Calculated properties

Mg6PdO8 (Fm-3m, #225) by DFT-HSE06 -> optical dielectric constant 3.52, refractive index n 1.87, birefringence 0.000, below-gap reflectance 0.093, electronic part of the polarisability (α_el) 16.3 Å³ per formula unit
RuIrF6 (P312, #149) by DFT-r2SCAN -> E(VB) − E(VB−1) in the spin channel of the valence-band maximum 0.00 eV
Y5RhSe4 (I4/mmm, #139) by DFT-r2SCAN -> bare conduction-electron plasma energy E_p 3.35 eV, minimum Drude plasma frequency over polarization directions 1.52 eV, lowest plasmon energy 15.80 eV, opaque-surface solar absorptance α_sol 53 %, VLT (10 nm film) 65 %, width of the hyperbolic frequency range 0.00 eV
Ca3SnO(100) with a NbGa3(101) overlayer by r2SCAN+rVV10 (remark: this method failed a lab check: work of separation) -> separation work 1.62 J/m2
Ag3PTe4 (Pmn21, #31), positive charge carriers (holes) by r2SCAN + spin-orbit coupling (remark: The undoped crystal's own electrons and holes change the coefficient by 10 μV/K or more up to 10¹⁸ per cm³ at 300 K, up to 10¹⁹ at 600 K and up to 10²⁰ at 900 K, and the second set's often at heavier doping and lower temperature too. Those values hang on the gap, and on giving electrons and holes the same relaxation time. r2SCAN usually makes a gap too narrow. HSE06 gives these bands a gap of 0.52 eV) -> 900 K Seebeck coefficient when doped to 1e+19 carriers per cubic centimeter 46 μV K⁻¹, 900 K Seebeck coefficient when doped to 1e+20 carriers per cubic centimeter 171 μV K⁻¹, 900 K Seebeck coefficient when doped to 1e+21 carriers per cubic centimeter 103 μV K⁻¹
Al-terminated Ti2AlN(0001) (211 MAX type) covered by Cu(111) by r2SCAN+rVV10 -> ideal work of separation (W_sep) 3.39 J/m2, work of adhesion W_ad (at most 2γ_metal) 3.39 J/m2, contact angle θ 34 °, interlayer distance at the interface 2.11 Å
ScMg2Ir (Cmcm, #63) by DFT-r2SCAN -> calculated E_g (with SOC) 0.00 eV
LaBe2B3O8 (Cc, #9) by HSE06 with spin-orbit coupling -> calculated E_gap 7.24 eV
a-Zr18.9Bi11.3Pb7.5O62.3 by r2SCAN+rVV10 (remark: a learned potential made the glass) -> optical dielectric constant 4.72, static permittivity ε_s 25.0
RhAsP (P21, #4) by DFT-HSE06 -> calculated smallest valence-to-conduction band separation at the same k-point 0.93 eV, calculated E_g (with SOC) 0.86 eV
Fr2RbAmCl6 (Fm-3m, #225) by r2SCAN+rVV10 -> magnetization M 0.60 Bohr magnetons per atom
CrRhZnGa (F-43m) by DFT-r2SCAN -> Ga 4s electron count per atom (filled states) 1.2, centroid of the occupied Ga 4s PDOS (E_F = 0) -7.35 eV, Ga 4p electron count per atom (filled states) 2.6, centroid of the occupied Ga 4p PDOS (E_F = 0) -3.62 eV
pyrochlore Nd2Sn2O7 by DFT-r2SCAN -> optical dielectric constant 4.16, ionic contribution to the dielectric constant 12.8, refractive index n 2.04, birefringence 0.000, below-gap reflectance 0.117, electronic part of the polarisability (α_el) 18.3 Å³ per formula unit
BaTa2O6 (C2/m, #12), T/K = 600 by DFT-r2SCAN -> phononic part of the thermal conductivity for heat flow along the crystallographic a axis 2.2 W/(m·K), b-axis lattice thermal conductivity 3.6 W/(m·K), κ_lat (c axis) 1.6 W/(m·K)
CaY2Co (C2/m, #12) by DFT-r2SCAN -> average atomic basin volume of calcium from Bader analysis 22.5 Å3, average atomic basin volume of yttrium from Bader analysis 31.0 Å3, average atomic basin volume of cobalt from Bader analysis 31.9 Å3
BaPdMoO6 (P312, #149), T/K = 600 by DFT-r2SCAN -> single-grain lattice thermal conductivity κ_l (a axis, 100 nm grain) 2.0 W/(m·K), intragranular κ_lat along the b axis (grain size 100 nm) 2.0 W/(m·K), lattice contribution to the thermal conductivity along c within one grain of size 100 nm 1.1 W/(m·K)